We ran LDA on the PtSi2–silicon junction (A orientation, doping density 2.5 × 10²⁰ per cm³) and found that its electron SBH is 0.385 eV, its interfacial work of separation is 2.45 J m⁻², its Fermi-level depth (in the slab's own bands) is 0.00 eV, its log10 of the n-type specific contact resistivity is -8.90 Ω cm² and its log₁₀ ρc (p-type) is -9.01 Ω cm².